| Crystal | Space group | Functional | Result |
|---|---|---|---|
| NaBaCrF6 | P312, no. 149 | r2SCAN+U | valence band effective density of states Nv at 300 K 2.7e+21 cm^-3; energy separation to the next valence band of the same spin 0.00 eV; magnitude of the VBM offset between spin channels 2.31 eV |
| BaMnP2S8 | P-3, no. 147 | DFT (r2SCAN) | valence band effective density of states Nv at 300 K 4.6e+19 cm^-3; energy separation to the next valence band of the same spin 0.17 eV; magnitude of the VBM offset between spin channels 0.06 eV |
| Ni2Mn3Cr(PO4)6 | P1, no. 1 | r2SCAN+U | valence band effective density of states Nv at 300 K 1.9e+20 cm^-3; energy separation to the next valence band of the same spin 0.83 eV; magnitude of the VBM offset between spin channels 0.28 eV |
| KNiCoCl6 | P312 | r2SCAN+U+rVV10 | valence band effective density of states Nv at 300 K 6.4e+20 cm^-3; energy separation to the next valence band of the same spin 0.00 eV; magnitude of the VBM offset between spin channels 0.26 eV |
| Ba2Ag2F7 | C2/m, no. 12 | DFT (r2SCAN) | valence band effective density of states Nv at 300 K 2.4e+20 cm^-3; energy separation to the next valence band of the same spin 0.48 eV; magnitude of the VBM offset between spin channels 0.25 eV |
| EuMg2OsH8 | P-3m1 | DFT (r2SCAN) | valence band effective density of states Nv at 300 K 5.7e+19 cm^-3; energy separation to the next valence band of the same spin 0.12 eV; magnitude of the VBM offset between spin channels 2.85 eV |
| InPaV2O8 | I-4, no. 82 | DFT (r2SCAN) | valence band effective density of states Nv at 300 K 4.5e+19 cm^-3; energy separation to the next valence band of the same spin 0.57 eV; magnitude of the VBM offset between spin channels 2.56 eV |
| Ba2AgF6 | Cmce, no. 64 | DFT (r2SCAN) | valence band effective density of states Nv at 300 K 9.4e+20 cm^-3; energy separation to the next valence band of the same spin 0.00 eV; magnitude of the VBM offset between spin channels 0.24 eV |
| AlRuF6 | R-3, no. 148 | DFT (r2SCAN) | valence band effective density of states Nv at 300 K 3.1e+21 cm^-3; energy separation to the next valence band of the same spin 0.00 eV; magnitude of the VBM offset between spin channels 0.41 eV |
| NiCoCrO4 | P4_1, no. 76 | r2SCAN+U | valence band effective density of states Nv at 300 K 4.5e+20 cm^-3; energy separation to the next valence band of the same spin 0.00 eV; magnitude of the VBM offset between spin channels 0.65 eV |
| NaPu(CO3)2 | Pmc2_1, no. 26 | DFT (r2SCAN) | valence band effective density of states Nv at 300 K 8.1e+20 cm^-3; energy separation to the next valence band of the same spin 0.00 eV; magnitude of the VBM offset between spin channels 0.21 eV |
| KLi2MoF6 | C2, no. 5 | r2SCAN+U | valence band effective density of states Nv at 300 K 2.4e+21 cm^-3; energy separation to the next valence band of the same spin 0.01 eV |
| NaYbMo2O8 | I-4, no. 82 | DFT (r2SCAN) | valence band effective density of states Nv at 300 K 1.8e+20 cm^-3; energy separation to the next valence band of the same spin 0.00 eV; magnitude of the VBM offset between spin channels 0.06 eV |
| Na6Mn2V4O15 | P2/c | r2SCAN+U | valence band effective density of states Nv at 300 K 5.4e+20 cm^-3; energy separation to the next valence band of the same spin 0.00 eV; magnitude of the VBM offset between spin channels 1.52 eV |
| ZnNbF6 | C2/m | DFT (r2SCAN) | valence band effective density of states Nv at 300 K 9.6e+20 cm^-3 |
| CoFe3Sb2(PO4)6 | R3 | r2SCAN+U | valence band effective density of states Nv at 300 K 3.3e+20 cm^-3; energy separation to the next valence band of the same spin 0.03 eV; magnitude of the VBM offset between spin channels 0.01 eV |
| RbAm(CO3)2 | C2/c | DFT (r2SCAN) | valence band effective density of states Nv at 300 K 2.8e+20 cm^-3; energy separation to the next valence band of the same spin 0.00 eV; magnitude of the VBM offset between spin channels 1.62 eV |
| NaTiP2O7 | P21/c | r2SCAN+U | valence band effective density of states Nv at 300 K 8.5e+20 cm^-3; energy separation to the next valence band of the same spin 0.00 eV; magnitude of the VBM offset between spin channels 2.64 eV |
| C18H22CuN4O8 | P-1 | r2SCAN+rVV10 | valence band effective density of states Nv at 300 K 4.2e+20 cm^-3; energy separation to the next valence band of the same spin 0.83 eV; magnitude of the VBM offset between spin channels 0.66 eV |